Computed values

Calculations on a BN/Sb2Te3 van der Waals heterostructure with r2SCAN+rVV10 with HSE06 band edges (remark: this method failed a lab check: barrier for holes) yield an Ev(bottom layer) - Ev(top layer) of 1.52 eV.
Calculations on copper-cobalt-calcium metallic glass (70 at.% Cu, 20 at.% Co and 10 at.% Ca) with DFT-r2SCAN (remark: a learned potential made the glass) yield a density of 7.396 g cm⁻³ and an energy of formation of 0.105 eV atom⁻¹.
With PET-OMat-S (machine-learned potential), we obtain for ordered Hf0.8Zr0.2Mn (P4/mmm) a bulk modulus K of 133 GPa.
With DFT-r2SCAN, we obtain for CrIr3 (Pm-3m) (at 600 K) a 100 × F_cubic/F_harmonic at classical thermal displacements of 19, a percentage contribution of four-phonon processes to the scattering of heat-carrying phonons of 17 and a coherences' conductivity κC as a percentage of total lattice thermal conductivity of 3.
With r2SCAN+U, we obtain for CuSbAsO6 (C2/c) an As–O nearest-neighbor distance of 1.81 Å, a Sb–O nearest-neighbor distance of 1.95 Å and a Cu–O nearest-neighbor distance of 1.98 Å.
With r2SCAN+rVV10 shifted to the HSE06 gap, we obtain for Tl3HoSc2Se6 (C2/m) an index of refraction along a at a wavelength of 589 nm of 3.15, a refractive index for 589 nm light polarised parallel to the b-axis of 3.16 and a n(589 nm, E ⊥ ab) of 3.39.
With DFT-r2SCAN, we obtain for MgScTa2N4 (P2/m) a formation energy per atom of -1.50 eV atom⁻¹.
With DFT-r2SCAN, we obtain for TaFeCo (Imma) a distance between nearest iron atoms of 2.38 Å, a Fe–Co nearest-neighbor distance of 2.39 Å and a Ta–Fe nearest-neighbor distance of 2.74 Å.
With DFT-PBEsol, we obtain for Cu2HfSeS2 (P21/m) a formation energy per atom of -0.84 eV atom⁻¹.
Calculations on Na2Mn2Cl7 (C2/m) with r2SCAN+U+rVV10 yield a me* of 4.90 m_e.
Calculations on N replacing O next to C replacing O in α-quartz SiO2 (P3221) with DFT-HSE06 (remark: C_O–N_O(+3) may not be converged; the host may rearrange around C_O–N_O(+3)) yield a pairing energy (positive means attraction) for p-type limit, EF = Ev of 3.10 eV.
Calculations on NiAs-type BaO (P63/mmc) (uniaxial strain ε = -1.2% along [1-100]) with PBEsol+D3(BJ)+SOC yield a lowest zone-center optical phonon frequency (negative if imaginary) of 87.11 cm⁻¹.
With DFT-r2SCAN, we obtain for Sr2HfO4 (P42/ncm) a density of 6.51 g cm⁻³, an E_hull (compound itself excluded from the hull) of 11 meV atom⁻¹ and a cohesion energy of 6.49 eV atom⁻¹.
Calculations on rocksaline MgMoN2 with DFT-r2SCAN yield a root-mean-square displacement of Mg along one axis at 0 K of 0.046 Å, a root-mean-square displacement of Mo along one axis at 0 K of 0.026 Å and a root-mean-square displacement of N along one axis at 0 K of 0.047 Å.
With r2SCAN with HSE06 band edges, we obtain for Al replacing Mg in MgBeS2 (I-42d) (optimal growth conditions for forming the defect) (remark: further charges may be stable) a defect formation energy ΔHD,q (q = +1, EF = EV) of -2.57 eV and a defect formation energy ΔHD,q (q = -1, EF = EV) of 5.88 eV.
Calculations on Ni3IrSb8 (P2/m) with DFT-r2SCAN yield a plasma frequency of 3.62 eV, a root mean square (RMS) electron velocity on the Fermi surface of 5.62 ×10⁵ m/s, a ρ·λ of 22.9 ×10⁻¹⁶ Ω m², a minimum plasma energy ħω_p of 2.81 eV, a maximum plasma frequency of 4.43 eV and a ρ0λ along the best axis of 15.9 ×10⁻¹⁶ Ω m².
With rev-vdW-DF2, we obtain for Fe6Ni3SiGe2 (Imm2) (remark: doubtful: it includes the strain energy of another functional's geometry) a formation energy per atom of -0.18 eV atom⁻¹.
With DFT-r2SCAN, we obtain for Li2ZrN2 (P-3m1) a ΔE_hull of 0.0 meV atom⁻¹, a cohesion energy of 5.00 eV atom⁻¹ and a density of 4.37 g cm⁻³.
With r2SCAN+rVV10 shifted to the HSE06 gap, we obtain for BaIn2Te4 (Cccm) a long-wavelength refractive index of 2.74, an ε_inf of 7.51, a n at 589 nm of 3.14, a birefringence Δn at long wavelengths of 0.271, a birefringence at a wavelength of 589 nm of 0.380 and a threshold energy for direct absorption of 1 per micrometer of 2.52 eV.
Calculations on Ta2PtS7 (C2/m) with r2SCAN+rVV10 yield a C11 of 34.3 GPa, a C12 of 7.9 GPa, a C13 of 18.7 GPa, a C22 of 189 GPa, a C23 of 28.8 GPa and a C33 of 90.8 GPa.
With DFT-PBEsol, we obtain for Mg5AgIn (P4/mmm) a bulk modulus K of 47 GPa.
With r2SCAN+rVV10, we obtain for GaZrBr7 (Pc) a me* of 5.00 m_e.
With DFT-r2SCAN, we obtain for CsHP2O6 (P-1) an average atomic basin volume of cesium from Bader analysis of 37.6 Å3, an average atomic basin volume of hydrogen from Bader analysis of 1.2 Å3, an average atomic basin volume of phosphorus from Bader analysis of 3.0 Å3 and an average atomic basin volume of oxygen from Bader analysis of 18.0 Å3.
With r2SCAN+rVV10, we obtain for C8H5ClN2O2 (P21/c) a C 2p electron count per atom (filled states) of 2.5, a DOS-weighted average of E − E_VBM over occupied C 2p states of -5.24 eV, a H 1s electron count per atom (filled states) of 0.6, a DOS-weighted average of E − E_VBM over occupied H 1s states of -6.68 eV, an O 2p electron count per atom (filled states) of 4.5 and a DOS-weighted average of E − E_VBM over occupied O 2p states of -4.57 eV.
Calculations on Ra3Y4O9 (R32) with DFT-r2SCAN yield an average atomic basin volume of radium from Bader analysis of 28.8 Å3, an average atomic basin volume of yttrium from Bader analysis of 12.7 Å3 and an average atomic basin volume of oxygen from Bader analysis of 15.9 Å3.
Calculations on I4/mmm ZrAl3(101) on P63/m AcBr3(10-11) with r2SCAN+rVV10 yield a shortest distance across the interface of 2.55 Å and an interface dipole of 0.173 eV.
With DFT-r2SCAN, we obtain for CuRhS2 (R3m) a bulk modulus K of 120 GPa.
With r2SCAN+rVV10, we obtain for a-Hf-Lu-Si-O-N (cation ratio Hf:Lu:Si = 55:40:5, N/(N+O) = 0.5) (remark: a learned potential made the glass) a harmonic vibrational heat capacity per unit mass at 100 K of 0.113 J/(g K), a harmonic vibrational heat capacity per unit mass at 150 K of 0.160 J/(g K), a harmonic vibrational heat capacity per unit mass at 200 K of 0.196 J/(g K), a harmonic vibrational heat capacity per unit mass at 250 K of 0.223 J/(g K), a harmonic vibrational heat capacity per unit mass at 300 K of 0.244 J/(g K) and a harmonic vibrational heat capacity per unit mass at 400 K of 0.270 J/(g K).
With r2SCAN+rVV10, we obtain for CuPtTe4 (P2/m) a ρλ along the worst axis of 32.6 ×10⁻¹⁶ Ω m².
Calculations on YAlO3 (R-3c) with DFT-r2SCAN yield an electron density-of-states effective mass of 3.4 m_e, a conduction band effective density of states Nc at 300 K of 1.6e+20 cm^-3, a gap to the next-higher conduction band of 0.00 eV, a valence-band hole effective mass of 1.2 m_e, a density-of-states mass md* for holes of 1.7 m_e and an effective density of states in the valence band at 300 K of 5.5e+19 cm^-3.
With DFT-r2SCAN, we obtain for YHf3N4 (P63/mmc) (remark: without LO-TO splitting) a highest Γ-point phonon frequency of 529 cm⁻¹.
Calculations on KNbOI4 (C2) with r2SCAN+rVV10 yield a K 3p electron count per atom (filled states) of 6.0, a DOS-weighted average of E − E_VBM over occupied K 3p states of -13.13 eV, a Nb 4d electron count per atom (filled states) of 3.3, a DOS-weighted average of E − E_VBM over occupied Nb 4d states of -3.54 eV, an O 2p electron count per atom (filled states) of 4.6 and a DOS-weighted average of E − E_VBM over occupied O 2p states of -4.26 eV.